Simulation summary

crystal & symmetry & system & functional & remark & result & experiment \\
\hline
SrCa2AsCl3 & P4/mmm & - & r2SCAN+rVV10 & - & strontium electric field gradient (V_zz) -8.70 ×10²¹ V/m²; asymmetry parameter η of the Sr EFG tensor 0.00; magnitude of C_Q(Sr) 64.2 MHz; highest pure quadrupole resonance frequency of strontium 10.7 MHz; calcium electric field gradient (V_zz) -5.36 ×10²¹ V/m²; asymmetry parameter η of the Ca EFG tensor 0.16 & - \\
Nb6CoRu & Pm-3 & - & r2SCAN with spin–orbit coupling & - & orbital moment μ_L of Co for spins parallel to the a axis 0.089 μB & - \\
LaOCl/ZrSe3 heterobilayer & - & - & r2SCAN+rVV10 with HSE06 band edges & this method failed a lab check: barrier for holes & valence-band offset (ZrSe3 minus LaOCl) 2.26 eV & - \\
Hf2V2GeSi & P4mm & - & r2SCAN & - & density of states at the Fermi level 0.37 per eV per atom & - \\
AgF & P63/mmc & - & r2SCAN & - & formation energy from the elements -1.16 eV per atom & AgF (Fm-3m): formation enthalpy -203.8 kJ/mol (298 K) \\
PbAuInO5 & P2_12_12_1 & - & r2SCAN+rVV10 & - & mean atomic volume 13.8 Å³/atom & - \\
BaCaGe & P4/nmm & - & r2SCAN & - & electron DOS effective mass 0.25 m_e; effective density of states in the conduction band at room temperature 3.1e+18 cm^-3; energy separation to the next conduction band 0.91 eV; effective mass of a hole (m*_h) 0.99 m_e; hole DOS mass m_dh 1.7 m_e; effective density of states for holes at room temperature 5.6e+19 cm^-3 & - \\
KSnO2 & P-1 & - & HSE06 & - & computed direct band gap 3.84 eV; computed band gap with SOC 3.63 eV & - \\
γ-Bi2MoO6(110) covered by hexagonal InN(10-10) & - & - & r2SCAN+rVV10 with HSE06 band edges & - & valence-band offset (InN minus Bi2MoO6) 1.19 eV; conduction-band offset (InN minus Bi2MoO6) -1.17 eV & - \\
Cr3BO6 & Pnma & - & r2SCAN+U & - & computed direct band gap 2.71 eV & - \\
Y2Sc2CSn2 & I4/mmm & - & PBEsol & without LO-TO splitting & ω_max(Γ) 505 cm-1 & - \\
HfGeO4 & Cmmm & - & rev-vdW-DF2 & - & hole effective mass (harmonic mean over directions) 1.701 m_e; median energy of optical excitations 8.614 eV & - \\
FeSi4As4 & P1 & As vacancy, 1a site at (0.16, 0.02, 0.31) & r2SCAN with HSE06 band edges & further charges may be stable & zero-phonon energy for hole capture at a centre of charge -1 0.99 eV; relaxation energy E_rel (hole capture, initial charge -1) 0.15 eV; ⟨ħω⟩ (h⁺ capture, initial q = -1) 33 meV; lower bound on the electron–phonon coupling strength (Huang–Rhys S) for hole capture at defect charge -1 4.6; crossing-point barrier for nonradiative multiphonon hole capture by the center in charge state -1 1.17 eV; emission peak energy for radiative hole capture in charge state -1 0.84 eV & - \\
FeOF & Pmmn & - & r2SCAN+U+rVV10 shifted to the HSE06 gap & - & long-wavelength refractive index 2.00; electronic part of the relative permittivity (ε_el) 3.98; real refractive index (589 nm) 2.08; double refraction at long wavelengths 0.358; optical anisotropy Δn (589 nm) 0.446; Abbe number 15 & - \\
Cr2Fe5SiB2 & P4/mbm & - & r2SCAN & - & shear elastic modulus 147 GPa; tensile modulus 350 GPa; Poisson's ratio ν 0.19; density 7.24 g/cm³; inverse volume compressibility 184 GPa; universal elastic anisotropy index 0.45 & - \\
FeCo2Pt & P4/mmm & - & vdW-DF-cx & - & computed band gap E_g 0.00 eV & - \\
SrCu9Al4 & I4/mcm & - & r2SCAN & - & strontium electric field gradient (V_zz) -0.31 ×10²¹ V/m²; asymmetry parameter η of the Sr EFG tensor 0.00; magnitude of C_Q(Sr) 2.29 MHz; highest pure quadrupole resonance frequency of strontium 0.382 MHz; aluminum electric field gradient (V_zz) -1.43 ×10²¹ V/m²; asymmetry parameter η of the Al EFG tensor 0.03 & - \\
RuGe3O8 & Immm & on the lattice of RuIr3O8 & r2SCAN & - & mean nearest-neighbour (NN) spacing 1.956 Å; mean distance d_avg of the 6 nearest atoms from the Ge site 1.974 Å & - \\
Y3PtTe & P21/m & - & r2SCAN+rVV10 & - & 4d-projected local density of states at the Fermi level per eV per yttrium atom 0.86; 5d-projected local density of states at the Fermi level per eV per platinum atom 0.073; 5s-projected local density of states at the Fermi level per eV per tellurium atom 0.005; 5p-projected local density of states at the Fermi level per eV per tellurium atom 0.064 & - \\
Sc3Ir2Ag & P4/mmm & - & r2SCAN & - & bare intraband plasma frequency ħω_p 4.00 eV; smallest principal Drude plasma energy ħω_p 3.67 eV; lowest volume plasmon energy E_p 11.62 eV; quasi-static Q_LSPR (−ε_1/ε_2) at 633 nm 0.49; solar absorptivity of the opaque material 42 %; T_lum (film thickness 10 nm) 41 % & - \\
MgGa2TiO6 & R-3 & - & r2SCAN & - & total magnetic moment per atom 0.00 μB per atom & - \\
Cs2Ru(NO)(C2O4)Cl3 & P-1 & - & r2SCAN & - & shear elastic modulus 6.3 GPa; tensile modulus 16.5 GPa; Poisson's ratio ν 0.31; density 3.28 g/cm³; inverse volume compressibility 13.8 GPa; universal elastic anisotropy index 0.86 & - \\
Lu2InGaN4 & Amm2 & - & r2SCAN & - & lowest Γ-point phonon frequency excluding acoustic modes (imaginary reported as negative) 71.58 cm-1 & - \\
La3Au2As4 & C2/m & - & r2SCAN+rVV10 & - & 5d-projected local density of states at the Fermi level per eV per lanthanum atom 0.22; 4f-projected local density of states at the Fermi level per eV per lanthanum atom 0.062; 5d-projected local density of states at the Fermi level per eV per gold atom 0.13; 4s-projected local density of states at the Fermi level per eV per arsenic atom 0.011; 4p-projected local density of states at the Fermi level per eV per arsenic atom 0.32 & - \\
AgSn2Te4 & R-3m & - & r2SCAN+rVV10 & - & 4d-projected local density of states at the Fermi level per eV per silver atom 0.086; 5s-projected local density of states at the Fermi level per eV per tin atom 0.20; 5p-projected local density of states at the Fermi level per eV per tin atom 0.062; 5s-projected local density of states at the Fermi level per eV per tellurium atom 0.010; 5p-projected local density of states at the Fermi level per eV per tellurium atom 0.35 & - \\
Cu3Mg2SbO6 & C2/m & - & HSE06 & - & computed band gap E_g 2.47 eV & - \\
chalcopyrite CdSiAs2 & I-42d & temperature: 300, mass of: Cd, mass: 24.3 & Boltzmann equation in r2SCAN, with Cd's mass set to 24.3 & - & share of κ_lat due to interband phonon tunnelling at room temperature (r2SCAN, Boltzmann equation, mass substitution on one element) 0.66 %; r2SCAN BTE 4ph share of heat-carrying phonon scattering at room temperature with mass substitution on one element 14.8 %; Λ_50 at room temperature (phonon BTE, r2SCAN, mass of one element changed) 199.8 nm; lattice thermal conductivity along the a axis at room temperature from the Boltzmann transport equation in r2SCAN with the atomic mass of one element changed 17.44 W m-1 K-1; r2SCAN lattice thermal conductivity κ_lat in the b direction at room temperature from the Boltzmann transport equation with one element's mass altered 17.44 W m-1 K-1; r²SCAN Boltzmann transport lattice thermal conductivity κ_lat along c at room temperature with an artificial mass for one element 15.26 W m-1 K-1 & - \\
Rb2KInF6 & Fm-3m & conduction electrons & HSE06 with spin–orbit coupling & - & maximum power factor divided by relaxation time at room temperature 3.1 ×10¹⁰ W/(m K² s); maximum power factor divided by relaxation time at 600 K 8.5 ×10¹⁰ W/(m K² s); maximum power factor divided by relaxation time at 900 K 15 ×10¹⁰ W/(m K² s) & - \\
monteponite (CdO) & - & - & LDA & - & DOS within ~0.4 eV of E_F 0.312 states/eV per atom & - \\
Au2GeBr6 & C2/c & - & r2SCAN+rVV10 & - & ΔE_hull 61 meV per atom; E_coh per atom 2.65 eV per atom; density 4.76 g/cm³; ΔE_f with SOC -0.348 eV per atom & - \\
TmCo4B4 & P4_2/nmc & - & r2SCAN & - & cobalt electric field gradient (V_zz) -1.89 ×10²¹ V/m²; asymmetry parameter η of the Co EFG tensor 0.33; magnitude of C_Q(Co) 19.2 MHz; highest pure quadrupole resonance frequency of cobalt 4.07 MHz; boron electric field gradient (V_zz) -0.56 ×10²¹ V/m²; asymmetry parameter η of the B EFG tensor 0.46 & - \\
KCu2OsBr8 & P-1 & - & r2SCAN+U+rVV10 & - & formation energy from the elements -0.59 eV per atom & - \\